* Hg4Zn2SeTe5 (Cm, no. 8): HSE06 volume 32.1 Å^3/atom
* K3AuI (P21/m): r2SCAN+rVV10 Fermi-level DOS including spin-orbit effects 0.24 per eV per atom
* SrMn(CO3)2 (R-3): r2SCAN+U stiffness coefficient c15 -12.3 GPa
* Zn6VO4(PO4)3 (P1, no. 1): r2SCAN Vzz at the V nucleus 3.00 ×10²¹ V/m², electric field gradient asymmetry η at the vanadium nucleus 0.80, absolute value of eQV_zz/h at the vanadium nucleus 3.77 MHz, maximum vanadium nuclear quadrupole resonance (NQR) frequency 0.753 MHz